DFT results

r2SCAN run on BiScWO₆ (space group P3, trigonal) finished: density = 7.26 g/cm³, energy above competing phases = 38 meV/atom, cohesive energy = 5.97 eV/atom
r2SCAN run on PdB (space group Fm3̄m, cubic) finished: density = 8.69 g/cm³, cohesive energy = 4.72 eV/atom, states at Fermi level = 0.37 per eV per atom
r2SCAN run on USi (space group Imma, orthorhombic) finished: density = 12.09 g/cm³, cohesive energy = 5.45 eV/atom, states at Fermi level = 0.98 per eV per atom [experimental value: USi (phase not stated): density 10.4 g/cm³ (X-ray)]
r2SCAN run on GdCu₄Al₈ (space group I4/mmm, tetragonal) finished: density = 5.34 g/cm³, energy above competing phases = -11 meV/atom, cohesive energy = 4.06 eV/atom, states at Fermi level = 0.25 per eV per atom
r2SCAN+rVV10 run on CsKPt₃Se₄ (space group Cmme, orthorhombic) finished: density = 7.36 g/cm³, energy above competing phases = 24 meV/atom, cohesive energy = 4.20 eV/atom
r2SCAN+rVV10 run on WO3 (space group R3) finished: density = 7.40 g/cm³, energy above competing phases = 12 meV/atom, cohesive energy = 6.56 eV/atom [experimental value: WO3 (P21/c): density 7.16 g/cm³ (specific gravity), cohesive energy 2439.8 kJ/mol, or 6.3217 eV per atom (enthalpy of atomisation at 298.15 K)]
PBEsol run on C14 ScOs₂ finished: density = 14.46 g/cm³, mean distance to the nearest neighbour = 2.681 Å, lattice constant a = 5.149 Å, lattice constant c = 8.510 Å, mean distance from the Sc site to its 16 nearest neighbours = 3.060 Å [experimental value: a = 5.179, c = 8.484 Å (C14)]
r2SCAN run on Sr₄Ni₂Ti₂O₁₁ (space group P4/mmm, tetragonal) finished: density = 5.45 g/cm³, energy above competing phases = 36 meV/atom, cohesive energy = 5.75 eV/atom, states at Fermi level = 0.28 per eV per atom
r2SCAN run on SrLaTiO₄ (space group P4/nmm, tetragonal) finished: density = 5.82 g/cm³, energy above competing phases = 31 meV/atom, cohesive energy = 6.48 eV/atom, states at Fermi level = 0.26 per eV per atom
r2SCAN run on Sr₂CuTiO₅ (space group P4/mmm, tetragonal) finished: density = 5.30 g/cm³, energy above competing phases = 32 meV/atom, cohesive energy = 5.68 eV/atom
r2SCAN run on LuAlSnO5 (space group Pbam) finished: density = 7.32 g/cm³, energy above competing phases = 111 meV/atom, cohesive energy = 6.03 eV/atom
r2SCAN run on CuFeGe2O6 (space group C2/c) finished: density = 5.22 g/cm³, energy above competing phases = 102 meV/atom, cohesive energy = 4.82 eV/atom